First-principles data

crystal  symmetry  functional  fraction of hole scattering due to polar phonons in the pure crystal at 900 K [%]  AMSET p-type PF_best/PF_worst at 900 K and the optimal doping for the best axis  maximum p-type power factor along the best axis at 900 K from AMSET [μW/(cm K²)]  σ (p = 10¹⁹ cm⁻³, 900 K, AMSET) [S/cm]  hole mobility at p = 10¹⁹ cm⁻³ and 900 K (AMSET) [cm²/(V s)]
ordered Mg<sub>0.2</sub>Cd<sub>0.8</sub>S  I-4  AMSET without the carriers' screening of phonons (r²SCAN's bands fitted to HSE06's, with spin-orbit coupling)  92  1.1  14.2  5  3